Task: estimate the DFT-PBE result for RuMoSi [No. 216].
Answer: conventional cell volume (12 atoms) 195.7 Å³ and volume per atom 16.31 Å³

Q: What does DFT-PBE give for Pd₂YSi₂ [No. 139]?
A: The conventional cell volume is 172.1 Å³, the number of atoms in the cell is 10 and the volume per atom is 17.21 Å³.

Task: estimate the BEEF-vdW result for TaNbW2Co8 [P3m1].
Answer: unit-cell volume (12 atoms) 148.8 Å³

Q: What does PET-MAD-S 1.6 (machine-learned potential) give for Ba6Zn6Ge3SnSi2 [P-62m]?
A: The unit-cell volume (Z = 1) is 501.3 Å³.

Q: What does DFT-PBEsol give for AlMn₄Hf₃ [No. 166]?
A: The unit cell volume (hexagonal axes) is 351.1 Å³, the number of formula units Z is 3 and the volume per atom is 14.63 Å³.

Q: What does PBEsol+D3(BJ) give for wurtzite InSb?
A: The unit cell volume (Z = 2) is 132.8 Å³ and the volume per atom is 33.21 Å³.

Q: What does DFT-r2SCAN give for AgSbO₃ [No. 204]?
A: The unit cell volume (40 atoms) is 478.8 Å³ and the volume per atom is 11.97 Å³.

Q: What does DFT-PBE give for Ga2PSb [P-4m2]?
A: The conventional cell volume is 100.7 Å³ and the number of formula units Z is 1.

Task: estimate the DFT-HSE06 result for MgPbBaN₆Ge₆O₆ [No. 146].
Answer: unit cell volume (hexagonal axes, Z = 3) 1019 Å³

Q: What does DFT-PBEsol give for ZnGa2Se4 [Aem2]?
A: The cell volume (Z = 4) is 661.8 Å³.

Task: estimate the r2SCAN+rVV10 result for AlLaN₂ [No. 59].
Answer: conventional cell volume (8 atoms) 104.8 Å³

Q: What does DFT-r2SCAN give for CaCd(SeCN)4 [I-4]?
A: The volume of the conventional unit cell is 628.6 Å³ and the number of atoms in the cell is 28.

Q: What does r2SCAN+D3(BJ)-ATM give for ZrTaS₃Te [No. 156]?
A: The unit-cell volume is 135.7 Å³, the number of atoms in the cell is 6 and the volume per atom is 22.61 Å³.

Task: estimate the r2SCAN+rVV10 result for β-Pb3(PO4)2 [R-3m].
Answer: unit cell volume (hexagonal axes) 519.5 Å³, number of formula units Z 3 and volume per atom 13.32 Å³

Q: What does rev-vdW-DF2 give for Ga₂BN₂Sb [No. 156]?
A: The volume of the unit cell is 84.38 Å³ and the number of atoms in the cell is 6.

Task: estimate the DFT-r2SCAN result for FePd5Si [P4/mmm].
Answer: conventional cell volume (7 atoms) 103.3 Å³ and volume per atom 14.76 Å³

Task: estimate the r2SCAN+rVV10 result for TbB [No. 63].
Answer: unit cell volume (8 atoms) 146.3 Å³ and volume per atom 18.29 Å³

Task: estimate the vdW-DF-cx result for PbSnS2 [Pmc21].
Answer: unit-cell volume 201.5 Å³, number of atoms in the cell 8 and volume per atom 25.18 Å³

Q: What does r2SCAN+rVV10 give for Al₂CoS₄ [No. 11]?
A: The volume of the conventional unit cell (14 atoms) is 269.6 Å³.

Q: What does DFT-HSE06 give for CrB-type GaLa [No. 63]?
A: The unit cell volume is 227.3 Å³ and the number of formula units Z is 4.

Task: estimate the r2SCAN+rVV10 result for Ga₂ZnTe₂Se₂ [No. 5].
Answer: unit cell volume 377.9 Å³ and number of atoms in the cell 14

Q: What does DFT-PBE give for rhombohedral GeSe [R3m]?
A: The volume of the conventional unit cell (hexagonal axes, 6 atoms) is 141.9 Å³ and the volume per atom is 23.65 Å³.

Task: estimate the optB88-vdW result for Sr₂Si₅N₈ [No. 31].
Answer: unit-cell volume 368.7 Å³ and number of atoms in the cell 30

Task: estimate the DFT-r2SCAN result for Sn₃Ba₂O₈ [No. 12].
Answer: unit cell volume (Z = 2) 421.7 Å³

Task: estimate the r2SCAN+rVV10 result for K₄Rb₃O₂I₃ [No. 71].
Answer: unit-cell volume (Z = 2) 815.8 Å³ and volume per atom 33.99 Å³

Task: estimate the DFT-HSE06 result for Pd₄Hf₃Si₄ [No. 71].
Answer: conventional cell volume 348.6 Å³ and number of formula units Z 2

Q: What does DFT-PBEsol give for HfLi₂Na₆O₆ [No. 1]?
A: The unit cell volume is 181.1 Å³, the number of atoms in the cell is 15 and the volume per atom is 12.08 Å³.

Task: estimate the DFT-r2SCAN result for In₂NbHf₅ [No. 139].
Answer: volume of the conventional unit cell (16 atoms) 345.8 Å³

Q: What does r2SCAN+rVV10 give for CuAgS₄ [No. 10]?
A: The unit cell volume (6 atoms) is 107.2 Å³ and the volume per atom is 17.86 Å³.

Q: What does DFT-PBEsol give for Y₂SbTe [No. 160]?
A: The volume of the conventional unit cell (hexagonal axes) is 345.3 Å³, the number of formula units Z is 3 and the volume per atom is 28.77 Å³.

Task: estimate the DFT-PBE result for CaSb₂TiS₆ [No. 146].
Answer: unit-cell volume (hexagonal axes) 726.4 Å³ and number of formula units Z 3

Task: estimate the DFT-r2SCAN result for zinc-blende CdSe.
Answer: volume of the conventional unit cell (8 atoms) 231.3 Å³